Simulation summary

PET-OMat-S (machine-learned potential) run on ThRu2 (space group Fd-3m) finished: unit-cell volume (24 atoms) = 452.1 Å³
r²SCAN+rVV10 run on zinc blende MnSe (space group F4̄3m, #216) finished: unit-cell volume (Z = 4) = 196.2 Å³
r2SCAN run on barium strontium hafnium oxide (BaSrHf₂O₆) (space group Fm3̄m, #225) finished: unit-cell volume = 565.8 Å³, number of formula units Z = 4
r2SCAN run on BaMg₆Ag₄ intermetallic (space group P6̄m2, #187) finished: unit-cell volume = 249.7 Å³, number of atoms in the cell = 11
MACE-MPA-0 (machine-learned potential) run on Sc₂IrCu intermetallic (space group Fm3̄m, #225) finished: unit-cell volume (16 atoms) = 272.3 Å³, volume per atom = 17.02 Å³
HSEsol run on lanthanum copper oxide (La₁₅CuO₂₄) (space group I4/m, #87) finished: unit-cell volume (80 atoms) = 1309 Å³, volume per atom = 16.36 Å³
r2SCAN run on Cd₄MgS₃Te₂ (space group R3m, #160) finished: unit-cell volume (hexagonal axes) = 855.4 Å³, number of formula units Z = 3, volume per atom = 28.51 Å³
HSEsol+SOC run on Sn2GeSi5 (space group Cmm2) finished: unit-cell volume = 371.6 Å³, number of atoms in the cell = 16
OFR2 run on Rh (space group Fm-3m) finished: unit-cell volume = 54.28 Å³, number of atoms in the cell = 4, volume per atom = 13.57 Å³
SevenNet-l3i5 (machine-learned potential) run on α-Bi₂Pd (space group C2/m, #12) finished: unit-cell volume = 313.6 Å³, number of formula units Z = 4, volume per atom = 26.13 Å³
PBEsol run on Mg₂Zn₂SnSiO₈ (space group Imm2, #44) finished: unit-cell volume = 294.9 Å³, number of formula units Z = 2, volume per atom = 10.53 Å³
PBEsol run on manganese gold fluoride (MnAuF₆) (space group R3̄, #148) finished: unit-cell volume (hexagonal axes, 24 atoms) = 315.0 Å³
r²SCAN+rVV10 run on BiSbSeBr (space group R3̄m, #166) finished: unit-cell volume (hexagonal axes, Z = 6) = 764.6 Å³
vdW-DF-cx run on molybdenum osmium nitride (Mo₂Os₂N) (space group R3̄m, #166) finished: unit-cell volume (hexagonal axes, Z = 3) = 189.1 Å³
SevenNet-l3i5 (machine-learned potential) run on Nb₄B₂SnP (space group P6̄m2, #187) finished: unit-cell volume (8 atoms) = 122.4 Å³, volume per atom = 15.30 Å³
PET-OMat-S (machine-learned potential) run on YCu3P2 (space group C2/m) finished: unit-cell volume = 359.3 Å³, number of formula units Z = 4
r2SCAN run on SrLa2Sc2O7 (space group I4/mmm) finished: unit-cell volume (Z = 2) = 341.3 Å³
MACE-MPA-0 (machine-learned potential) run on PuO (space group R-3m) (remark: doubtful) finished: unit-cell volume (hexagonal axes) = 91.64 Å³, number of atoms in the cell = 6
r2SCAN run on manganese cobalt silicide (MnCoSi) (space group P6̄2m, #189) finished: unit-cell volume (Z = 3) = 108.0 Å³
HSE06+D3 run on zinc blende MgSe (space group F4̄3m, #216) finished: unit-cell volume = 201.8 Å³, number of formula units Z = 4
rVV10 run on Re4S3Te5 (space group P3m1) finished: unit-cell volume = 271.4 Å³, number of atoms in the cell = 12, volume per atom = 22.62 Å³
r2SCAN run on Cd₃HgSe₃Te (space group P3m1, #156) finished: unit-cell volume = 244.6 Å³, number of formula units Z = 1
r²SCAN+rVV10 run on cesium rubidium telluride (Cs₃RbTe₂) (space group P4̄m2, #115) finished: unit-cell volume = 337.7 Å³, number of formula units Z = 1, volume per atom = 56.29 Å³
PBEsol run on InAl₅N₄As₂ (space group R3, #146) finished: unit-cell volume (hexagonal axes) = 568.4 Å³, number of atoms in the cell = 36
PBE run on zirconium molybdenum nitride (ZrMoN₂) (space group R3̄m, #166) finished: unit-cell volume (hexagonal axes) = 133.2 Å³, number of formula units Z = 3
PET-MAD-S 1.6+D3(BJ) (machine-learned potential) run on BiSb₃Se₂Te₄ (space group Pm, #6) finished: unit-cell volume (Z = 1) = 314.1 Å³
r2SCAN run on cobalt rhodium selenide (Co₂RhSe₄) (space group P1̄, #2) finished: unit-cell volume (Z = 1) = 122.9 Å³
r2SCAN run on lanthanum aluminum oxide (LaAlO₃) (space group P6₃/mmc, #194) finished: unit-cell volume = 135.1 Å³, number of formula units Z = 2
PBEsol run on MnNiSn (space group F-43m) finished: unit-cell volume (Z = 4) = 193.9 Å³
r2SCAN run on barium gallium oxide (Ba₃Ga₄O₉) (space group P1̄, #2) finished: unit-cell volume (32 atoms) = 536.0 Å³, volume per atom = 16.75 Å³
r2SCAN run on rubidium copper zirconium sulfide (Rb₂Cu₂ZrS₄) (space group P4₂/mcm, #132) finished: unit-cell volume (18 atoms) = 439.6 Å³, volume per atom = 24.42 Å³
HSE12s run on CaAgI5Br (space group P1) finished: unit-cell volume = 316.7 Å³, number of atoms in the cell = 8